At the HSE06 hybrid DFT level, Ga3AlN2As2 (Cm, #8) shows a unit-cell volume of 259.4 Å³ and a number of formula units Z of 2. According to r²SCAN+rVV10, CoNi7 (Cmmm, #65) has a volume of the unit cell of 167.8 Å³, a number of atoms in the cell of 16 and a volume per atom of 10.49 Å³.